DFT results

## NaClO3 (sodium chlorate) in P2_13
PBE results
unit cell volume: 301.8 Å³
number of formula units Z: 4

## Ru2Sc3Al in P4/mmm
vdW-DF2 results
volume of the conventional unit cell (6 atoms): 110.5 Å³
volume per atom: 18.42 Å³